formula & space group & theory & remark & result \\
\hline
orthorhombic La$_3$InGe & Fmmm, No. 69 & MACE-MPA-0 (machine-learned potential) & - & unit-cell volume 1192 Å³; number of atoms in the cell 40 \\
tetragonal ZrPt$_6$Ag & P4/mmm, No. 123 & DFT (PBEsol) & - & unit-cell volume (8 atoms) 124.9 Å³ \\
tetragonal Fe$_2$MnGa & I4/mmm, No. 139 & r2SCAN meta-GGA & - & unit-cell volume 102.0 Å³; number of atoms in the cell 8; volume per atom 12.75 Å³ \\
rhombohedral NaHoO$_2$ & R-3m, No. 166 & r2SCAN meta-GGA & - & unit-cell volume (hexagonal axes, 12 atoms) 162.4 Å³; volume per atom 13.53 Å³ \\
monoclinic Li$_2$PbO$_3$ & C2/c, No. 15 & DFT (PBEsol) & - & unit-cell volume (24 atoms) 256.5 Å³; volume per atom 10.69 Å³ \\
Cd8Se3Te5 & Pm & MACE-MPA-0+D3(BJ) (machine-learned potential) & - & unit-cell volume 522.6 Å³; number of formula units Z 1; volume per atom 32.66 Å³ \\
orthorhombic BaAg$_2$GaSn & Imm2, No. 44 & r2SCAN meta-GGA & - & unit-cell volume (10 atoms) 251.5 Å³; volume per atom 25.15 Å³ \\
orthorhombic PtPd$_3$ & Cmmm, No. 65 & WC & - & unit-cell volume (8 atoms) 118.2 Å³ \\
orthorhombic RuSi & Pnma, No. 62 & r2SCAN meta-GGA & - & unit-cell volume (Z = 4) 107.4 Å³ \\
4H-Ag & P6$_3$/mmc, No. 194 & PBE+rVV10L & - & unit-cell volume 69.74 Å³; number of atoms in the cell 4 \\
hexagonal WO$_2$ & P6$_3$/mmc, No. 194 & PET-OMAD-S+D3(BJ) (machine-learned potential) & - & unit-cell volume 68.34 Å³; number of formula units Z 2 \\
orthorhombic Zr$_2$Ge & Fddd, No. 70 & r2SCAN meta-GGA & - & unit-cell volume (Z = 16) 965.3 Å³ \\
NiPdPt2 & P4/mmm & r2SCAN meta-GGA & - & unit-cell volume 56.68 Å³; number of formula units Z 1 \\
orthorhombic PtAuGe$_2$ & Pnnm, No. 58 & DFT (PBEsol) & - & unit-cell volume 143.2 Å³; number of formula units Z 2; volume per atom 17.90 Å³ \\
hexagonal YGa$_2$ & P6/mmm, No. 191 & r2SCAN+D3 & - & unit-cell volume 61.41 Å³; number of atoms in the cell 3 \\
Cs3Bi2I6Cl3 & P-3m1 & optB86b-vdW & - & unit-cell volume (14 atoms) 583.2 Å³ \\
monoclinic HfZrS$_6$ & Pm, No. 6 & MACE-MPA-0+D3(BJ) (machine-learned potential) & - & unit-cell volume 161.9 Å³; number of formula units Z 1 \\
monoclinic Sc$_2$Au$_2$Zn$_3$ & C2/m, No. 12 & DFT (PBEsol) & - & unit-cell volume (14 atoms) 240.7 Å³ \\
hexagonal CaMgGeSe$_3$ & P-6, No. 174 & PET-OMat-S (machine-learned potential) & - & unit-cell volume 157.7 Å³; number of formula units Z 1; volume per atom 26.28 Å³ \\
cubic perovskite CsCaCl3 & Pm-3m & r2SCAN+rVV10 & - & unit-cell volume (Z = 1) 154.5 Å³ \\
Fe9AlZn2 & P-3m1 & HSE06 hybrid DFT & - & unit-cell volume (Z = 1) 156.3 Å³; volume per atom 13.02 Å³ \\
RuPtGa2 & P4/mmm & DFT-LDA & - & unit-cell volume (Z = 1) 54.40 Å³ \\
orthorhombic SrSiAsP & I2$_1$2$_1$2$_1$, No. 24 & HSE06 hybrid DFT & - & unit-cell volume 386.2 Å³; number of atoms in the cell 16 \\
trigonal S & P3$_2$21, No. 154 & AM05 & doubtful: it relaxed to a cell whose proportions differ from the given one's by over 8% & unit-cell volume 90.85 Å³; number of atoms in the cell 3 \\